Sn2GaMgBa (I-4m2) | r²SCAN | unit cell volume 286.2 Å³ | number of formula units Z 2
TaHfWC3 (Imm2) | MS-B86bl | unit cell volume (Z = 2) 134.0 Å³
Al2NP (P3m1) | LDA | unit cell volume (Z = 1) 58.59 Å³
Zn3Mg2S4Se (Imm2) | r²SCAN | unit cell volume 427.2 Å³ | number of formula units Z 2
Ga2In2TeSe3Cl4 (P1) | HSE06 | conventional cell volume 381.6 Å³ | number of formula units Z 1 | volume per atom 31.80 Å³
Li4Y3ThS8 (R-3m) | r²SCAN | unit cell volume (hexagonal axes, Z = 3) 991.2 Å³
Ru3Ta (Pm-3m) | PET-MAD-S 1.6 (machine-learned potential) | unit cell volume 58.29 Å³ | number of atoms in the cell 4
BaZnOSe (P63mc) | PBEsol | unit cell volume (8 atoms) 178.6 Å³ | volume per atom 22.32 Å³
Al3CuRu2 (Pmma) | r2SCAN+SOC | unit cell volume (Z = 2) 158.2 Å³
TlCoPuS3 (P21/m) | r²SCAN | volume of the unit cell 305.4 Å³ | number of formula units Z 2
Cu2PO4 (I-42m) | r²SCAN | unit cell volume (Z = 2) 164.4 Å³
AlCo5Ti2B2 (P4/mbm) | r²SCAN | unit-cell volume (Z = 2) 208.4 Å³ | volume per atom 10.42 Å³
Nb7Rh6 (R-3m) | r²SCAN | cell volume V (hexagonal axes) 628.9 Å³ | number of atoms in the cell 39 | volume per atom 16.13 Å³
PbPtO3 (Cmcm) | PBEsol | unit cell volume (Z = 4) 257.7 Å³
InY2C (P63/mmc) | SevenNet-l3i5 (machine-learned potential) | conventional cell volume 180.5 Å³ | number of atoms in the cell 8
MgP2O6 (C2/c) | PBE | unit cell volume 424.4 Å³ | number of formula units Z 4
WTi7Ca32N32 (P1) | r2SCANh | conventional cell volume 1133 Å³ | number of formula units Z 1 | volume per atom 15.73 Å³
MgCu3O4 (P3m1) | SevenNet-0 (machine-learned potential) | unit cell volume (Z = 1) 94.36 Å³ | volume per atom 11.79 Å³
AlTa4C3 MAX phase | PBEsol | unit cell volume 200.8 Å³ | number of formula units Z 2 | volume per atom 12.55 Å³
Ti2WNbO8 (Pm) | r²SCAN | unit cell volume (Z = 1) 131.5 Å³
CdCl2 (R-3m) | vdW-DF2 | cell volume (hexagonal axes, 9 atoms) 245.3 Å³
Ni6Pt3Fe2Mn (Pmm2) | PBEsol | unit cell volume (Z = 1) 144.3 Å³
InAgY (P63/mmc) | r²SCAN | unit-cell volume (Z = 2) 140.9 Å³
C7H12N2O2 (P-1) | r2SCAN+rVV10 | unit cell volume 364.3 Å³ | number of formula units Z 2 | volume per atom 7.920 Å³